| compound | space group | functional | result |
|---|---|---|---|
| BaMgPt₂Al | I-4m2 | r²SCAN | shear modulus μ 27.7 GPa; Young's modulus E 74.3 GPa; Poisson's ratio 0.34; ρ_calc 8.84 g/cc; bulk modulus B 77.9 GPa; universal anisotropy index A^U 0.20 |
| Sc3ZrRu2 | P4/mmm | r²SCAN | shear modulus μ 47.0 GPa; Young's modulus E 123 GPa; Poisson's ratio 0.30; ρ_calc 6.27 g/cc; bulk modulus B 102 GPa; universal anisotropy index A^U 0.35 |
| Ba₂PdCuN | P4/mmm | r²SCAN | shear modulus μ 28.3 GPa; Young's modulus E 73.0 GPa; Poisson's ratio 0.29; ρ_calc 6.46 g/cc; bulk modulus B 58.0 GPa; universal anisotropy index A^U 1.3 |
| Zn3GaS4Cl | P-4 | r²SCAN+rVV10 | shear modulus μ 23 GPa; Young's modulus E 59 GPa |